Task: estimate the r2SCAN+U+rVV10 result for CeMnBr6 in P-31m, trigonal.
Answer: other spins edge below the valence band top 0.21 eV and other spins edge above the conduction band bottom 0.04 eV